SevenNet-0 (machine-learned potential) run on Ni3Sn (space group P63/mmc) finished: volume of the conventional unit cell (Z = 2) = 103.2 Å³
r²SCAN run on Ti4SnO10 (space group P-1) finished: volume of the conventional unit cell (30 atoms) = 323.4 Å³